First-principles data

Task: estimate the r²SCAN+U result for triclinic VTiO<sub>4</sub> (space group P1, #1).
Answer: V/N 11.3 Å³ per atom